First-principles data

Crystal, Space group, Case, Theory, Result
InGaSeS2, "Cmc2_1, orthorhombic", 600 K, r2SCAN+rVV10, "lattice contribution to the thermal conductivity 2.2 W m⁻¹ K⁻¹; lattice thermal conductivity κl in the absence of isotopic disorder 2.2 W m⁻¹ K⁻¹; κph with boundary scattering for 100 nm grains 1.5 W m⁻¹ K⁻¹; lattice thermal diffusivity 1.3 mm²/s; isochoric heat capacity per unit volume 1.74 MJ/(m³ K); anharmonic linewidth/frequency (heat-capacity-weighted, %) 4.4"
Mg3CrN4, "Pmn2_1, orthorhombic", 300 K, r²SCAN, "a-axis lattice thermal conductivity 29 W m⁻¹ K⁻¹; κL,b 23 W m⁻¹ K⁻¹; lattice thermal conductivity along the c axis 29 W m⁻¹ K⁻¹"
alpha-TeO2, -, 600 K, r²SCAN, "a-axis lattice thermal conductivity 1.9 W m⁻¹ K⁻¹; κL,b 1.9 W m⁻¹ K⁻¹; lattice thermal conductivity along the c axis 1.9 W m⁻¹ K⁻¹"
Ca2Si5N8, Cc, at 600 K, r²SCAN, "a-axis lattice thermal conductivity 4.0 W m⁻¹ K⁻¹; κL,b 2.9 W m⁻¹ K⁻¹; lattice thermal conductivity along the c axis 4.2 W m⁻¹ K⁻¹"
Ho3GaS6, "Cmc2_1, orthorhombic", 600 K, r²SCAN, "lattice contribution to the thermal conductivity 1.7 W m⁻¹ K⁻¹; lattice thermal conductivity κl in the absence of isotopic disorder 1.7 W m⁻¹ K⁻¹; κph with boundary scattering for 100 nm grains 1.2 W m⁻¹ K⁻¹; lattice thermal diffusivity 0.94 mm²/s; isochoric heat capacity per unit volume 1.80 MJ/(m³ K); anharmonic linewidth/frequency (heat-capacity-weighted, %) 3.6"
Sr2Si2O5(OH)2·H2O, "Fdd2, orthorhombic", 300 K, r²SCAN, lattice contribution to the thermal conductivity 1.7 W m⁻¹ K⁻¹; lattice thermal conductivity κl in the absence of isotopic disorder 1.7 W m⁻¹ K⁻¹; κph with boundary scattering for 100 nm grains 1.5 W m⁻¹ K⁻¹; lattice thermal diffusivity 0.82 mm²/s; isochoric heat capacity per unit volume 2.09 MJ/(m³ K)
CaAl4Te7, Pmn21, at 600 K, r2SCAN+rVV10, "a-axis lattice thermal conductivity 0.59 W m⁻¹ K⁻¹; κL,b 0.91 W m⁻¹ K⁻¹; lattice thermal conductivity along the c axis 0.94 W m⁻¹ K⁻¹"
La3CuO6, "P2/m, monoclinic", 600 K, r²SCAN, "a-axis lattice thermal conductivity 3.2 W m⁻¹ K⁻¹; κL,b 3.3 W m⁻¹ K⁻¹; lattice thermal conductivity along the c axis 2.9 W m⁻¹ K⁻¹"
Li2SrSiO4, "P3_121, trigonal", 300 K, r²SCAN, "a-axis lattice thermal conductivity 3.9 W m⁻¹ K⁻¹; κL,b 3.9 W m⁻¹ K⁻¹; lattice thermal conductivity along the c axis 3.9 W m⁻¹ K⁻¹"
WMo2O6, "P4_2/mnm, tetragonal", 600 K, r2SCAN+U, "a-axis lattice thermal conductivity 12 W m⁻¹ K⁻¹; κL,b 12 W m⁻¹ K⁻¹; lattice thermal conductivity along the c axis 11 W m⁻¹ K⁻¹"
RbHoSe2, "R-3m, rhombohedral", 600 K, r2SCAN+rVV10, "lattice contribution to the thermal conductivity 1.6 W m⁻¹ K⁻¹; lattice thermal conductivity κl in the absence of isotopic disorder 1.6 W m⁻¹ K⁻¹; κph with boundary scattering for 100 nm grains 1.4 W m⁻¹ K⁻¹; lattice thermal diffusivity 1.2 mm²/s; isochoric heat capacity per unit volume 1.39 MJ/(m³ K); anharmonic linewidth/frequency (heat-capacity-weighted, %) 2.8"
Ca3Al2O6, "I4/mmm, tetragonal", 300 K, r²SCAN, "lattice contribution to the thermal conductivity 7.2 W m⁻¹ K⁻¹; lattice thermal conductivity κl in the absence of isotopic disorder 7.2 W m⁻¹ K⁻¹; κph with boundary scattering for 100 nm grains 6.0 W m⁻¹ K⁻¹; lattice thermal diffusivity 2.6 mm²/s; isochoric heat capacity per unit volume 2.71 MJ/(m³ K); anharmonic linewidth/frequency (heat-capacity-weighted, %) 2.8"